Calculated properties

Formula, Space group, Case, Theory, Electronic heat capacity coefficient γ [mJ/(mol K²)]
W2Co3Al, Cmmm, -, PBEsol+DMFT, 13.356
D019 Fe₃Ga, P6₃/mmc, -, PBEsol+DMFT, 82.92
Pt1 V1, P4/nmm, -, PBEsol+DMFT, 4.760
TiWAlC, P-3m1, -, PBEsol+DMFT, 3.272
titanium monosulfide (TiS), Cmcm, -, PBEsol+DMFT, 4.776
Ni1 Si3 Zr2, Fmmm, -, PBEsol+DMFT, 2.340
Hf1 Mo1 Zn4, F4̄3m, -, PBEsol+DMFT, 6.390
RhNi4, I4/m, "(110) surface, 11.9 Å film", PBEsol+DMFT, 65.50